Computed values

Cd$_{2}$Pd$_{2}$Sr (No. 139) was studied in r²SCAN, where its share of sunlight that a flat surface absorbs equals 33 %, its plasmonic quality −ε1/ε2 at 633 nm equals 0.80, its reflectance at 633 nm equals 65 %, its transmittance of daylight through a film 10 nm thick equals 38 %, its contrast of the reflectance between polarisations at 633 nm equals 4 points and its ratio of the second-greatest to the greatest of the three principal plasma energies equals 1. MoNbS$_{2}$Se (No. 11) was studied in r²SCAN, where its share of sunlight that a flat surface absorbs equals 60 %, its plasmonic quality −ε1/ε2 at 633 nm equals 0.00, its reflectance at 633 nm equals 38 %, its transmittance of daylight through a film 10 nm thick equals 39 %, its contrast of the reflectance between polarisations at 633 nm equals 7 points and its ratio of the second-greatest to the greatest of the three principal plasma energies equals 0.42. iridium monoboride (IrB) (No. 187) was studied in r²SCAN, where its share of sunlight that a flat surface absorbs equals 44 %, its plasmonic quality −ε1/ε2 at 633 nm equals 0.00, its reflectance at 633 nm equals 53 %, its transmittance of daylight through a film 10 nm thick equals 30 %, its contrast of the reflectance between polarisations at 633 nm equals 25 points and its mean ε2 of the transitions between bands from 800 to 2500 nm equals 32.4. Within r²SCAN, CaPd$_{2}$Sr$_{2}$ (No. 148) is found to have a share of sunlight that a flat surface absorbs of 45 %, a plasmonic quality −ε1/ε2 at 633 nm of 0.43, a reflectance at 633 nm of 54 %, a transmittance of daylight through a film 10 nm thick of 43 %, a contrast of the reflectance between polarisations at 633 nm of 5 points and a ratio of the second-greatest to the greatest of the three principal plasma energies of 0.72. hexagonal zirconium monophosphide (No. 194) was studied in r²SCAN, where its share of sunlight that a flat surface absorbs equals 45 %, its plasmonic quality −ε1/ε2 at 633 nm equals 0.14, its reflectance at 633 nm equals 54 %, its transmittance of daylight through a film 10 nm thick equals 29 %, its contrast of the reflectance between polarisations at 633 nm equals 17 points and its mean ε2 of the transitions between bands from 800 to 2500 nm equals 34.0. AuGaMg$_{2}$ (No. 225) was studied in r²SCAN, where its share of sunlight that a flat surface absorbs equals 11 %, its plasmonic quality −ε1/ε2 at 555 nm equals 3.89, its reflectance at 555 nm equals 91 %, its transmittance of daylight through a film 10 nm thick equals 29 % and its contrast of the reflectance between polarisations at 555 nm equals 0 points. Within r2SCAN+rVV10, AcSTe$_{3}$ (No. 11) is found to have a share of sunlight that a flat surface absorbs of 42 %, a plasmonic quality −ε1/ε2 at 633 nm of 0.63 and a reflectance at 633 nm of 53 %. Within r2SCAN+rVV10, Y2AsPo5 (Amm2) is found to have a share of sunlight that a flat surface absorbs of 42 %, a plasmonic quality −ε1/ε2 at 633 nm of 0.62 and a reflectance at 633 nm of 59 %. Within r²SCAN, CaMgAg (Pnma) is found to have a share of sunlight that a flat surface absorbs of 21 %, a plasmonic quality −ε1/ε2 at 350 nm of 1.56, a reflectance at 350 nm of 64 %, a transmittance of daylight through a film 10 nm thick of 40 % and a contrast of the reflectance between polarisations at 350 nm of 8 points. FSbSr (No. 129) was studied in r²SCAN, where its share of sunlight that a flat surface absorbs equals 38 %, its plasmonic quality −ε1/ε2 at 633 nm equals 3.97, its reflectance at 633 nm equals 66 % and its transmittance of daylight through a film 10 nm thick equals 83 %. Within r²SCAN, ordered K$_{0.5}$Li$_{1.5}$Au (No. 129) is found to have a share of sunlight that a flat surface absorbs of 27 %, a plasmonic quality −ε1/ε2 at 555 nm of 1.91, a reflectance at 555 nm of 73 %, a transmittance of daylight through a film 10 nm thick of 57 % and a contrast of the reflectance between polarisations at 555 nm of 25 points. BaCd$_{3}$Ge$_{2}$ (No. 191) was studied in r²SCAN, where its share of sunlight that a flat surface absorbs equals 36 %, its plasmonic quality −ε1/ε2 at 633 nm equals 0.43, its reflectance at 633 nm equals 60 % and its transmittance of daylight through a film 10 nm thick equals 24 %. Within r2SCAN+rVV10, BaCuSn$_{2}$ (No. 63) is found to have a share of sunlight that a flat surface absorbs of 47 %, a plasmonic quality −ε1/ε2 at 633 nm of 0.00, a reflectance at 633 nm of 49 %, a transmittance of daylight through a film 10 nm thick of 31 %, a contrast of the reflectance between polarisations at 633 nm of 8 points and a ratio of the second-greatest to the greatest of the three principal plasma energies of 0.96. Nb2N3 (Immm) was studied in r²SCAN, where its share of sunlight that a flat surface absorbs equals 59 % and its transmittance of daylight through a film 200 nm thick equals 2 %. HgTe (Pm-3m) was studied in r2SCAN+rVV10, where its share of sunlight that a flat surface absorbs equals 29 % and its plasmonic quality −ε1/ε2 at 800 nm equals 1.33. Within r²SCAN, MgPd2Sb (Fm-3m) is found to have a share of sunlight that a flat surface absorbs of 43 %, a plasmonic quality −ε1/ε2 at 633 nm of 0.00, a reflectance at 633 nm of 39 %, a transmittance of daylight through a film 10 nm thick of 27 % and a contrast of the reflectance between polarisations at 633 nm of 0 points. Lu$_{2}$NiSn$_{6}$ (No. 65) was studied in r²SCAN, where its share of sunlight that a flat surface absorbs equals 35 %, its plasmonic quality −ε1/ε2 at 633 nm equals 0.21, its reflectance at 633 nm equals 63 %, its transmittance of daylight through a film 10 nm thick equals 18 %, its contrast of the reflectance between polarisations at 633 nm equals 7 points and its mean ε2 of the transitions between bands from 800 to 2500 nm equals 46.5. Within r2SCAN+rVV10, Ta$_{4}$Te$_{2}$W (No. 139) is found to have a share of sunlight that a flat surface absorbs of 47 %, a plasmonic quality −ε1/ε2 at 633 nm of 0.00, a reflectance at 633 nm of 53 % and a contrast of the reflectance between polarisations at 633 nm of 9 points. MoS$_{2}$Se$_{2}$ (No. 148) was studied in r²SCAN, where its share of sunlight that a flat surface absorbs equals 66 %, its transmittance of daylight through a film 200 nm thick equals 3 %, its ratio of the second-greatest to the greatest of the three principal plasma energies equals 1, its reflectance at 555 nm equals 16 %, its plasmonic quality −ε1/ε2 at 555 nm equals 0.00 and its contrast of the reflectance between polarisations at 555 nm equals 3 points. Nb$_{2}$Se (No. 129) was studied in r²SCAN, where its share of sunlight that a flat surface absorbs equals 45 %, its transmittance of daylight through a film 200 nm thick equals 0.0 %, its reflectance at 633 nm equals 53 %, its plasmonic quality −ε1/ε2 at 633 nm equals 0.00 and its contrast of the reflectance between polarisations at 633 nm equals 6 points. Within r2SCAN+rVV10, SbTe (No. 225) is found to have a share of sunlight that a flat surface absorbs of 7 % and a plasmonic quality −ε1/ε2 at 800 nm of 7.71. BaGe2 (P6/mmm) was studied in r²SCAN, where its share of sunlight that a flat surface absorbs equals 47 %, its plasmonic quality −ε1/ε2 at 555 nm equals 0.00, its reflectance at 555 nm equals 41 %, its contrast of the reflectance between polarisations at 555 nm equals 31 points and its ratio of the second-greatest to the greatest of the three principal plasma energies equals 1. dibarium nitride (Ba$_{2}$N) (No. 166) was studied in r2SCAN+D3, where its share of sunlight that a flat surface absorbs equals 73 %. In$_{2}$MgPd$_{2}$ (No. 164) was studied in r²SCAN, where its share of sunlight that a flat surface absorbs equals 35 %, its plasmonic quality −ε1/ε2 at 633 nm equals 0.32, its reflectance at 633 nm equals 42 % and its transmittance of daylight through a film 10 nm thick equals 43 %.